## Ba$_3$Ag$_4$Sn$_2$ (C2/m)
r²SCAN results
interband contribution to ε$_2$ at 3 eV: 5.3
interband contribution to ε$_2$ at 5 eV: 5.1

## γ-tellurium dioxide, Cu in an interstitial position
r²SCAN with HSE06 band edges results
ZPL energy for electron capture by the +2 charge state: 2.72 eV
relaxation energy for electron capture in charge state +2: 1.13 eV
free-to-bound emission peak (radiative electron capture, initial q = +2): 1.59 eV
PL FWHM (300 K, electron capture, initial charge +2): 0.62 eV

## Rb$_5$AuO$_2$Te (P4/mmm)
GGA-PBEsol results
remark: doubtful
hole conductivity effective mass (directional harmonic mean): 1.949 mₑ

## InGaAs$_2$(11$\bar{2}$0) slab (R$\bar{3}$m), 9.6 Å thick
r²SCAN+SOC results
theoretical band gap: 0.0 eV
experimental value: bulk Ga0.5In0.5As (alloy, F-43m): band gap 0.81 eV

## TlCuPaS3 (Cmcm)
r²SCAN results
mean Bader basin volume V$_{Bader}$ of Tl: 30.4 Å3
mean Bader basin volume V$_{Bader}$ of Cu: 13.3 Å3
mean Bader basin volume V$_{Bader}$ of Pa: 19.9 Å3
mean Bader basin volume V$_{Bader}$ of S: 27.9 Å3

## rock-salt InN (Fm-3m), holes
HSE06 with spin–orbit coupling results
Seebeck coefficient α for a doping density of 1e+18/cm³ at 900 K: 558 uV/K
Seebeck coefficient α for a doping density of 1e+19/cm³ at 900 K: 657 uV/K
Seebeck coefficient α for a doping density of 1e+20/cm³ at 900 K: 463 uV/K
Seebeck coefficient α for a doping density of 1e+21/cm³ at 900 K: 264 uV/K

## rocksalt yttrium arsenide(110) slab, outermost layer half a layer of YAs, subsurface YAs
r²SCAN results
outward relaxation of surface Y atoms relative to the slab center: -0.26 Å
outward relaxation of surface As atoms relative to the slab center: -0.02 Å

## ecandrewsite (zinc metatitanate)
HSE12s results
theoretical max. energy gap near E$_F$: 5.297 eV
theoretical HOMO-LUMO energy gap ΔE$_{HL}$: 5.297 eV
experimental value: band gap 3.06 eV

## RaPb$_2$As$_2$ (R$\bar{3}$m)
r²SCAN+rVV10 results
volume: 33 A^3/atom

## C$_{11}$H$_{11}$FN$_2$OS (P$\bar{1}$)
r²SCAN+rVV10 results
d$_{NN}$(C–S): 1.69 Å

## Sc$_6$Sb$_5$Se(131) slab (C2/m)
r²SCAN results
work function: 4.0 eV

## CaCrO$_3$ (P$\bar{1}$)
HSE results
theoretical band gap: 2.3 eV